Task: estimate the r²SCAN result for ZnPd₃Ca₂As₄ (space group P4̄m2, #115).
Answer: hull distance 74 meV/atom, energy of cohesion 3.68 eV atom⁻¹, electronic DOS g(EF) 0.38 per eV per atom, band value of the electronic specific heat coefficient 9.0 mJ/(mol K²) and density 6.62 g/cc

Q: What does r²SCAN give for SnBa₃Sb₂O₉ (space group P3̄m1, #164)?
A: The hull distance is 72 meV/atom, the energy of cohesion is 4.93 eV atom⁻¹, the electronic DOS g(EF) is 0.07 per eV per atom, the band value of the electronic specific heat coefficient is 2.6 mJ/(mol K²), the density is 6.84 g/cc and the heat of formation with spin-orbit effects included is -2.253 eV atom⁻¹.

Task: estimate the r²SCAN result for Hf10NbAlSb4 (space group I422).
Answer: hull distance 50 meV/atom, energy of cohesion 5.69 eV atom⁻¹, electronic DOS g(EF) 0.76 per eV per atom, band value of the electronic specific heat coefficient 28.8 mJ/(mol K²), density 11.69 g/cc and heat of formation with spin-orbit effects included -0.452 eV atom⁻¹

Q: What does r²SCAN give for Au₂RhBa₃ (space group Pnma, #62)?
A: The hull distance is 10 meV/atom, the energy of cohesion is 3.66 eV atom⁻¹, the electronic DOS g(EF) is 0.55 per eV per atom, the band value of the electronic specific heat coefficient is 7.86 mJ/(mol K²), the density is 7.76 g/cc and the heat of formation with spin-orbit effects included is -0.589 eV atom⁻¹.

Q: What does r²SCAN give for Ti2NbC2 (space group C2/c)?
A: The hull distance is 62 meV/atom, the energy of cohesion is 6.98 eV atom⁻¹, the electronic DOS g(EF) is 0.45 per eV per atom, the band value of the electronic specific heat coefficient is 5.25 mJ/(mol K²) and the density is 5.63 g/cc.

Task: estimate the r²SCAN result for Zn₄AgPt (space group C2/m, #12).
Answer: hull distance 75 meV/atom, energy of cohesion 2.64 eV atom⁻¹, electronic DOS g(EF) 0.25 per eV per atom, band value of the electronic specific heat coefficient 3.48 mJ/(mol K²), density 10.73 g/cc and heat of formation with spin-orbit effects included -0.225 eV atom⁻¹

Task: estimate the r²SCAN+U result for Cu₂Ag₅F₁₂ (space group Cm, #8).
Answer: hull distance 42 meV/atom, electronic DOS g(EF) 0.25 per eV per atom, band value of the electronic specific heat coefficient 11.2 mJ/(mol K²) and density 5.83 g/cc

Q: What does r²SCAN+U give for RhCoBi₂O₆ (space group P2₁/c, #14)?
A: The hull distance is 49 meV/atom, the electronic DOS g(EF) is 0.25 per eV per atom, the band value of the electronic specific heat coefficient is 5.9 mJ/(mol K²), the density is 9.16 g/cc and the heat of formation with spin-orbit effects included is -1.133 eV atom⁻¹.

Task: estimate the r²SCAN result for Zn₂₀Os₂U (space group Fd3̄m, #227).
Answer: hull distance 0.0 meV/atom, energy of cohesion 2.34 eV atom⁻¹, electronic DOS g(EF) 0.29 per eV per atom, band value of the electronic specific heat coefficient 15.9 mJ/(mol K²), density 9.07 g/cc and heat of formation with spin-orbit effects included -0.114 eV atom⁻¹

Q: What does r²SCAN give for Sn₅Co₂Ce₄ (space group C2/m, #12)?
A: The hull distance is 41 meV/atom, the energy of cohesion is 4.37 eV atom⁻¹, the electronic DOS g(EF) is 0.55 per eV per atom, the band value of the electronic specific heat coefficient is 14.3 mJ/(mol K²), the density is 7.50 g/cc and the heat of formation with spin-orbit effects included is -0.586 eV atom⁻¹.

Q: What does r²SCAN give for Ta4Cr2Ge3C3 (space group C2/c)?
A: The hull distance is 68 meV/atom, the energy of cohesion is 6.46 eV atom⁻¹, the electronic DOS g(EF) is 0.44 per eV per atom, the band value of the electronic specific heat coefficient is 12.4 mJ/(mol K²), the density is 11.2 g/cc and the heat of formation with spin-orbit effects included is -0.353 eV atom⁻¹.

Task: estimate the r²SCAN result for SnZnIrCa (space group Cmc2₁, #36).
Answer: hull distance 23 meV/atom, energy of cohesion 4.01 eV atom⁻¹, electronic DOS g(EF) 0.42 per eV per atom, band value of the electronic specific heat coefficient 3.92 mJ/(mol K²), density 8.45 g/cc and heat of formation with spin-orbit effects included -0.517 eV atom⁻¹

Q: What does r²SCAN+rVV10 give for La2SnTe (space group R-3m)?
A: The hull distance is 21 meV/atom, the energy of cohesion is 5.03 eV atom⁻¹, the electronic DOS g(EF) is 0.17 per eV per atom, the band value of the electronic specific heat coefficient is 1.56 mJ/(mol K²), the density is 6.21 g/cc and the heat of formation with spin-orbit effects included is -1.421 eV atom⁻¹.

Task: estimate the r²SCAN result for PtSc₆P₂S₃ (space group C2/m, #12).
Answer: hull distance 70 meV/atom, energy of cohesion 5.61 eV atom⁻¹, electronic DOS g(EF) 0.48 per eV per atom, band value of the electronic specific heat coefficient 13.4 mJ/(mol K²), density 4.64 g/cc and heat of formation with spin-orbit effects included -1.815 eV atom⁻¹

Task: estimate the r²SCAN result for RhHfAs (space group Pnma, #62).
Answer: hull distance 17 meV/atom, energy of cohesion 5.95 eV atom⁻¹, electronic DOS g(EF) 0.06 per eV per atom, band value of the electronic specific heat coefficient 0.42 mJ/(mol K²), density 12.19 g/cc and heat of formation with spin-orbit effects included -1.052 eV atom⁻¹

Task: estimate the r²SCAN+rVV10 result for Sn2SbAs (space group R3m).
Answer: hull distance 89 meV/atom, energy of cohesion 3.16 eV atom⁻¹, electronic DOS g(EF) 0.40 per eV per atom, band value of the electronic specific heat coefficient 3.80 mJ/(mol K²), density 6.90 g/cc and heat of formation with spin-orbit effects included 0.035 eV atom⁻¹